At the r²SCAN level, Zr₃Sc₃Rh₄In₆ [Amm2, orthorhombic] (at 8 GPa) shows a longest distance from Sc to its first shell of neighbours of 3.235 Å and a change in volume of -6.034 %.